Computed values

crystal & symmetry & theory & result \\
\hline
trigonal KLi$_2$LaP$_2$ & P$\bar{3}$m1 & LDA & volume of the unit cell (Z = 1) 129.9 Å³ \\
orthorhombic LaSc$_3$As$_4$ & Cmmm & PBEsol & unit-cell volume 352.8 Å³; number of atoms in the cell 16; volume per atom 22.05 Å³ \\
rhombohedral Sr$_2$NF (strontium nitride fluoride) & R$\bar{3}$m & PET-MAD-S 1.6 (machine-learned potential) & cell volume V (hexagonal axes, Z = 3) 228.7 Å³ \\
tetragonal Hf$_4$CrCN$_4$ & I4mm & MS0 & unit cell volume 224.5 Å³; number of atoms in the cell 20 \\
BNbC2 & R3m & PBE & cell volume (hexagonal axes) 123.8 Å³; number of formula units Z 3 \\
Cd4OF6 & P42/nmc & r2SCAN & cell volume V (22 atoms) 305.1 Å³ \\
Au (gold) & - & r2SCAN+SOC & unit cell volume (4 atoms) 69.43 Å³ \\
hexagonal MoTe & P6$_3$/m & r2SCAN+rVV10 & volume of the unit cell 326.2 Å³; number of formula units Z 6 \\
WTa2Al8 & C2/m & PET-MAD-S 1.6 (machine-learned potential) & volume of the unit cell 339.4 Å³; number of atoms in the cell 22 \\
tetragonal Mg$_3$Si$_2$ & P4/mbm & r2SCAN & unit cell volume (Z = 2) 190.2 Å³; volume per atom 19.02 Å³ \\
tetragonal Sc$_2$RuZn$_2$ & I4/mmm & PBEsol & volume of the unit cell 164.8 Å³; number of formula units Z 2 \\
tetragonal Be$_5$Te$_3$Se$_2$ & I$\bar{4}$m2 & r2SCAN & unit cell volume 407.6 Å³; number of formula units Z 2 \\
tetragonal Sm$_2$Ti$_2$O$_5$S$_2$ & I4/mmm & r2SCAN+rVV10 & unit cell volume 334.2 Å³; number of atoms in the cell 22 \\
hexagonal MgO (magnesium oxide) & P6$_3$/mmc & r2SCAN & volume of the unit cell 112.1 Å³; number of atoms in the cell 12; volume per atom 9.340 Å³ \\
tetragonal TiCo$_2$Ge & I4/mmm & r2SCAN & cell volume 97.74 Å³; number of atoms in the cell 8; volume per atom 12.22 Å³ \\
hexagonal PdPtSi & P6$_3$mc & r2SCAN & cell volume V (Z = 2) 90.72 Å³ \\